Computed values

formula & symmetry & functional & result \\
\hline
AuBiTe2 & R-3m & HSE12 & volume of the conventional unit cell (hexagonal axes) 340.5 Å³; number of formula units Z 3; volume per atom 28.38 Å³ \\
K3SO2 & P3 & LDA & cell volume V (12 atoms) 243.4 Å³; volume per atom 20.28 Å³ \\
ZnBi2F12 & P-1 & rVV10 & volume of the unit cell (15 atoms) 210.7 Å³ \\
NaInS2 & R-3m & HSE06 & cell volume (hexagonal axes, Z = 3) 251.6 Å³ \\